At the PBE level, Ga2 Hg3 Pt3 (Pm) shows a unit-cell volume of 167.7 Å³, a number of formula units Z of 1 and a volume per atom of 20.96 Å³.
According to r2SCAN+rVV10, Ag1 Sr1 Te2 (I4/mmm) has a volume of the unit cell (16 atoms) of 461.6 Å³.
At the PET-OMat-S (machine-learned potential) level, Mo1 O5 W1 (I4mm) shows a unit cell volume (14 atoms) of 261.5 Å³ and a volume per atom of 18.68 Å³.
According to GFN1-xTB (tight binding), As1 Ga3 P2 (Cc) has a volume of the conventional unit cell of 550.3 Å³ and a number of atoms in the cell of 24.
According to PBEsol, Al1 Te1 (C2/m) has a cell volume V of 97.03 Å³ and a number of atoms in the cell of 4.
According to r2SCAN+rVV10, Ba1 Cd1 Pt1 (F-43m) has a unit cell volume of 357.7 Å³ and a number of atoms in the cell of 12.
At the r2SCAN+rVV10 level, Ti3NbSe3Te5 (P3m1) shows a unit cell volume (12 atoms) of 312.0 Å³.
According to r2SCAN, Ag1 In1 Mg2 S4 (Cm) has a volume of the unit cell (16 atoms) of 377.4 Å³.
At the r2SCAN+U level, Cd2 O7 P1 V1 (P2_1) shows a cell volume of 303.2 Å³ and a number of atoms in the cell of 22.
At the MACE-MPA-0 (machine-learned potential) level, SnSi2O6 (C2) shows a volume of the conventional unit cell (18 atoms) of 268.2 Å³.
At the r2SCAN+rVV10 level, Gd2 Hg1 Ir1 (Fm-3m) shows a conventional cell volume (Z = 4) of 361.4 Å³.
At the r2SCAN level, C1 In1 Pa2 (P6_3/mmc) shows a cell volume of 168.9 Å³, a number of atoms in the cell of 8 and a volume per atom of 21.11 Å³.